Simulation summary

HSE06 + spin-orbit coupling predicts that InS (indium monosulfide) (R-3m, #166) has an intrinsic charge-carrier density (n_i, 900 K) of 1.2e+15 cm⁻³.